Simulation summary

crystal; symmetry; functional; shear modulus [GPa]; Young's modulus of elasticity [GPa]; Poisson coefficient; D_calc [g/cm3]; bulk modulus −V(∂P/∂V) [GPa]; universal anisotropy index A^U
CoGa5Y; P4/mmm, #123; DFT-r2SCAN; 61.3; 152; 0.24; 6.96; 96.5; 0.08